Computed values

- ordered GaSb0.5P0.5 [I-42d]: the study of doping limits (r2SCAN+rVV10, against HSE06's band edges) lowest Fermi level attainable by p-type doping, referenced to the VBM -0.86 eV, n-type pinning energy below the CBM 0.11 eV
- lithium lanthanum phosphide (Li3La2P3) [R-3m]: the study of doping limits (r2SCAN, against HSE06's band edges) lowest Fermi level attainable by p-type doping, referenced to the VBM -0.54 eV, n-type pinning energy below the CBM -1.10 eV